DFT results

- Fe2As3P (Pm), 57Fe Mössbauer spectrum: r2SCAN meta-GGA mean isomer shift against α-iron 0.20 mm/s